First-principles data

With r2SCAN, we obtain for Ga-for-Si substitution at the TiSi2(010)/Si(001) interface, TiSi2 in the C54 phase (at a coverage of 1.35 × 10¹⁴ atoms cm⁻²) (remark: the contact is strongly strained; the reference site may not be converged; an idealized interface; this method failed its lab check) a segregation energy relative to bulk silicon of -1.18 eV, a segregation energy E_seg referenced to C54-TiSi2 bulk (negative = favors interface) of -0.77 eV and an E_bulk(C54-TiSi2) − E_bulk(Si) of the dopant of -0.41 eV.
With r2SCAN, we obtain for orthorhombic Ca7Tl2PbN2 (Cmmm, no. 65) a real part of the dielectric function at 633 nm of 5.6 and an imaginary dielectric function ε_2(633 nm) of 16.
With r2SCAN, we obtain for tetragonal ZrCoNiSi2 (I-4m2, no. 119) (remark: metallic, and in good metals electrons carry most of the heat) a Pugh ratio (K/G) of 1.73, a longitudinal speed of sound of 7.02 km/s, a v_t of 4.01 km/s, an average speed of sound of 4.46 km/s, a Debye temperature T_D of 557 K and a minimum lattice contribution to the thermal conductivity of 1.5 W/mK.
With HSE06, we obtain for hexagonal Sr5O(PO4)3 (P6_3/m, no. 176) a calculated E_g (direct) of 3.36 eV.